At the PET-OMat-S (machine-learned potential) level, Pt2GeSn [Pmma] shows an energy relative to the Pmmn ordering of 39.24 meV atom⁻¹.